Within r2SCAN+rVV10, In6GaBi4 [P-6m2] is found to have an average Bader charge of In of 0.14 e, an average Bader charge of Ga of -0.05 e and an average Bader charge of Bi of -0.19 e.

Within r2SCAN+rVV10, Cs3ScO3 [P21/c] is found to have an average Bader charge of Cs of 0.79 e, an average Bader charge of Sc of 1.93 e and an average Bader charge of O of -1.43 e.

Within r²SCAN, TmRuGa3 [Pm-3m] is found to have an average Bader charge of Tm of 1.53 e, an average Bader charge of Ru of -1.02 e and an average Bader charge of Ga of -0.17 e.

Within r²SCAN, Nb<sub>6</sub>RuZn [Pm-3] is found to have an average Bader charge of Nb of 0.43 e, an average Bader charge of Ru of -1.72 e and an average Bader charge of Zn of -0.85 e.

Within r²SCAN, Fe<sub>2</sub>IrPt<sub>9</sub> [P4/mmm] is found to have an average Bader charge of Fe of 1.04 e, an average Bader charge of Ir of 0.14 e and an average Bader charge of Pt of -0.25 e.

Within r2SCAN+rVV10, LiAcPuTe<sub>3</sub> [P2<sub>1</sub>/m] is found to have an average Bader charge of Li of 0.87 e, an average Bader charge of Ac of 1.86 e, an average Bader charge of Pu of 1.39 e and an average Bader charge of Te of -1.37 e.

Within r²SCAN, HfPdGa<sub>2</sub> [P4/mmm] is found to have an average Bader charge of Hf of 1.53 e, an average Bader charge of Pd of -0.98 e and an average Bader charge of Ga of -0.27 e.

Within r²SCAN, Mg<sub>4</sub>ZrAg [P4/mmm] is found to have an average Bader charge of Mg of 1.02 e, an average Bader charge of Zr of -1.72 e and an average Bader charge of Ag of -2.38 e.

Sc2MgNi2 [P4/mbm] was studied in r²SCAN, where its average Bader charge of Sc equals 1.45 e, its average Bader charge of Mg equals 1.26 e and its average Bader charge of Ni equals -2.08 e.

Within r²SCAN, ZrTi<sub>3</sub>Sb<sub>2</sub>As<sub>2</sub> [P3m1] is found to have an average Bader charge of Zr of 1.53 e, an average Bader charge of Ti of 1.38 e, an average Bader charge of Sb of -1.17 e and an average Bader charge of As of -1.66 e.

Rb<sub>2</sub>TlBiF<sub>6</sub> [P2<sub>1</sub>/c] was studied in r²SCAN, where its average Bader charge of Rb equals 0.91 e, its average Bader charge of Tl equals 0.87 e, its average Bader charge of Bi equals 2.20 e and its average Bader charge of F equals -0.82 e.

BaTm2CoO5 [Pnma] was studied in r2SCAN+U, where its average Bader charge of Ba equals 1.53 e, its average Bader charge of Tm equals 2.16 e, its average Bader charge of Co equals 1.26 e and its average Bader charge of O equals -1.42 e.

Within r²SCAN, Zr<sub>8</sub>Sn<sub>2</sub>C<sub>3</sub>N<sub>3</sub> [P-3m1] is found to have an average Bader charge of Zr of 1.76 e, an average Bader charge of Sn of -0.99 e, an average Bader charge of C of -2.07 e and an average Bader charge of N of -1.97 e.

Within r2SCAN+rVV10, C<sub>12</sub>H<sub>10</sub>N<sub>2</sub>S<sub>2</sub> [P2<sub>1</sub>] is found to have an average Bader charge of C of 0.09 e, an average Bader charge of H of 0.08 e, an average Bader charge of N of -1.19 e and an average Bader charge of S of 0.29 e.

Within r2SCAN+rVV10, C<sub>9</sub>H<sub>9</sub>NO<sub>2</sub>S [P-1] is found to have an average Bader charge of C of 0.06 e, an average Bader charge of H of 0.11 e, an average Bader charge of O of -1.39 e, an average Bader charge of N of -1.32 e and an average Bader charge of S of 2.62 e.

Rb<sub>3</sub>MgBr<sub>5</sub> [I4/mcm] was studied in r2SCAN+rVV10, where its average Bader charge of Rb equals 0.85 e, its average Bader charge of Mg equals 1.69 e and its average Bader charge of Br equals -0.85 e.

Within r²SCAN, AcRuTlH<sub>6</sub> [P3m1] is found to have an average Bader charge of Ac of 2.03 e, an average Bader charge of Ru of 0.20 e, an average Bader charge of Tl of 0.39 e and an average Bader charge of H of -0.44 e.

Ag<sub>2</sub>Zn<sub>5</sub> [R-3m] was studied in r²SCAN, where its average Bader charge of Ag equals -0.26 e and its average Bader charge of Zn equals 0.10 e.

Within r²SCAN, Y2Sn [P-62m] is found to have an average Bader charge of Y of 1.28 e and an average Bader charge of Sn of -2.56 e.

Rb<sub>2</sub>Sc(IO<sub>3</sub>)<sub>6</sub> [R-3] was studied in r²SCAN, where its average Bader charge of Rb equals 0.90 e, its average Bader charge of Sc equals 2.18 e, its average Bader charge of I equals 2.73 e and its average Bader charge of O equals -1.13 e.

Within r²SCAN, Sr<sub>2</sub>Ga<sub>2</sub>SiO<sub>7</sub> [P2<sub>1</sub>] is found to have an average Bader charge of Sr of 1.66 e, an average Bader charge of Ga of 1.91 e, an average Bader charge of Si of 3.30 e and an average Bader charge of O of -1.49 e.

Ba<sub>2</sub>MgSe<sub>3</sub> [Pnma] was studied in r2SCAN+rVV10, where its average Bader charge of Ba equals 1.45 e, its average Bader charge of Mg equals 1.63 e and its average Bader charge of Se equals -1.51 e.

SrCaPb [Pnma] was studied in r²SCAN, where its average Bader charge of Sr equals 1.31 e, its average Bader charge of Ca equals 1.29 e and its average Bader charge of Pb equals -2.61 e.

Within r2SCAN+rVV10, K<sub>4</sub>U<sub>3</sub>S<sub>10</sub> [I4mm] is found to have an average Bader charge of K of 0.86 e, an average Bader charge of U of 2.16 e and an average Bader charge of S of -0.99 e.